First-principles data

Crystal	Symmetry	System	Functional	Result
NaMo3Se3	P63/m	-	DFT (r2SCAN)	energy above hull (E_hull) 0.0 meV/atom; cohesion energy 4.40 eV per atom; DOS(EF) 0.011 per eV per atom; Sommerfeld constant without mass enhancement 0.21 mJ/(mol K²); theoretical density 6.08 g/cc
LiNd4Ge4	Pnma, #62	-	DFT (r2SCAN)	energy above hull (E_hull) 0.0 meV/atom; DOS(EF) 0.41 per eV per atom; Sommerfeld constant without mass enhancement 8.73 mJ/(mol K²); theoretical density 6.42 g/cc
CrCo2(010) surface	Cmcm, #63	12.8 Å thick layer	PBEsol+DMFT	electronic specific heat coefficient Cel/T 20.751 mJ/(mol K²)
ZnInAlO4	Cmcm, #63	-	first-order quasi-harmonic phonons in HSE06 (with r2SCAN's k-mesh correction)	Reuss bulk modulus BR at 300 K (HSE06) 165.2 GPa; mean linear thermal expansivity αV/3 at 300 K from HSE06 4.9 10⁻⁶/K; mode-averaged Gruneisen parameter ⟨γ⟩ from HSE06 at T = 300 K 0.92; specific heat at constant pressure at 300 K calculated with HSE06 130.2 J/(mol K); HSE06 thermal pressure coefficient at 300 K 2.45 MPa/K; HSE06 equilibrium volume at 300 K with phonon contributions 11.62 Å^3/atom
ScPt2Au	I4/mmm, #139	-	DFT (r2SCAN)	energy above hull (E_hull) 57 meV/atom; cohesion energy 5.63 eV per atom; DOS(EF) 0.33 per eV per atom; Sommerfeld constant without mass enhancement 3.16 mJ/(mol K²); theoretical density 15.89 g/cc; formation energy E_f calculated with spin–orbit coupling (SOC) -0.912 eV per atom
Zr2GaN	P6_3/mmc, #194	element: Ga	a learned potential, harmonic, on a structure that the potential relaxed and DFT didn't	MLIP ratio of the top to the bottom of the first phonon gap (1 if gapless) 1.72; MLIP zero-point energy E_ZPE 48.3 meV/atom; vibrational entropy at 298 K by a learned potential 103.2 J/(mol K); centroid of the Ga partial VDOS from a machine-learned force field (MLFF) 137 1/cm; 1D u_rms (Ga, 298 K, ML potential) 0.094 Å
ScCoIrGa	F-43m, #216	-	DFT (r2SCAN)	energy above hull (E_hull) 84 meV/atom; cohesion energy 5.31 eV per atom; DOS(EF) 0.28 per eV per atom; Sommerfeld constant without mass enhancement 2.68 mJ/(mol K²); theoretical density 10.57 g/cc; formation energy E_f calculated with spin–orbit coupling (SOC) -0.615 eV per atom
LaZrAs	I4/mmm	-	DFT (r2SCAN)	energy above hull (E_hull) 93 meV/atom; cohesion energy 5.30 eV per atom; DOS(EF) 0.55 per eV per atom; Sommerfeld constant without mass enhancement 3.90 mJ/(mol K²); theoretical density 6.77 g/cc